According to TPSS, Lu2O3 [Cmcm] (remark: doubtful: it includes the strain energy of another functional's geometry) has a heat of formation of -3.6 eV/atom. When Lu2O3 (Ia-3) is measured, the formation enthalpy is -1900 kJ/mol.
At the r2SCAN+U level, CuNiFeF6 [P42nm, #102] shows a heat of formation of -2.2 eV/atom.
At the hybrid DFT (HSE06) level, ZrNi2Cu [I4/mmm, #139] (remark: doubtful: it includes the strain energy of another functional's geometry) shows a heat of formation of -0.3 eV/atom.
According to HSE06+D3, orthorhombic silver gallium sulfide has a heat of formation of -0.6 eV/atom. When AgGaS2 (I-42d) is measured, the formation enthalpy is -302.8 kJ/mol (298 K, EMF).
At the DFT (r2SCAN) level, SrAl2H2 [P-3m1, #164] shows a heat of formation of -0.4 eV/atom.
At the optB86b-vdW level, Cu2ZnIn2Se5 [Cm, #8] (remark: doubtful: it includes the strain energy of another functional's geometry) shows a heat of formation of -0.4 eV/atom.
According to DFT (r2SCAN), Sc3MgIn4 [I4/mmm, #139] has a heat of formation of -0.5 eV/atom.
According to hybrid DFT (HSE06), PbTi2O6 [P-31m, #162] has a heat of formation of -2.4 eV/atom.
At the r2SCAN+rVV10 level, FrBiTe2 [R-3m, #166] shows a heat of formation of -0.7 eV/atom.
At the DFT (r2SCAN) level, 9R perovskite barium metasilicate shows a heat of formation of -3.0 eV/atom. As measured, BaSiO3 (P212121) has a formation enthalpy of -1597 kJ/mol (298 K).
According to DFT (PBEsol), Ba2LuWO6 [P4/mmm] has a heat of formation of -2.9 eV/atom.
At the SCAN+rVV10 level, ScZr2AgCu2Al3 [Amm2, #38] shows a heat of formation of -0.5 eV/atom.